We ran r²SCAN on La3Pt2Ga4 (space group C2/m) and found that its electrons per atom (filled shells, La 5d) is 2.0, its band centre from the Fermi level (filled shells, La 5d) is -2.27 eV, its electrons per atom (filled shells, La 4f) is 0.2, its band centre from the Fermi level (filled shells, La 4f) is -1.63 eV, its electrons per atom (filled shells, Pt 5d) is 8.9 and its band centre from the Fermi level (filled shells, Pt 5d) is -3.52 eV.
When ScCoIr (space group Imma) is calculated with r²SCAN, the electrons per atom (filled shells, Sc 3d) is 1.9, the band centre from the Fermi level (filled shells, Sc 3d) is -2.53 eV, the electrons per atom (filled shells, Co 3d) is 7.7, the band centre from the Fermi level (filled shells, Co 3d) is -2.79 eV, the electrons per atom (filled shells, Ir 5d) is 8.1 and the band centre from the Fermi level (filled shells, Ir 5d) is -3.27 eV.
We ran r²SCAN on BaPtSi2 (space group R-3m) and found that its electrons per atom (filled shells, Ba 5p) is 6.0, its band centre from the Fermi level (filled shells, Ba 5p) is -13.56 eV, its electrons per atom (filled shells, Pt 5d) is 9.0, its band centre from the Fermi level (filled shells, Pt 5d) is -4.27 eV, its electrons per atom (filled shells, Si 3p) is 3.1 and its band centre from the Fermi level (filled shells, Si 3p) is -3.38 eV.
We ran r²SCAN on Mg2Pt3Si2 (space group R3m) and found that its electrons per atom (filled shells, Pt 5d) is 9.2, its band centre from the Fermi level (filled shells, Pt 5d) is -4.41 eV, its electrons per atom (filled shells, Si 3p) is 3.2 and its band centre from the Fermi level (filled shells, Si 3p) is -4.57 eV.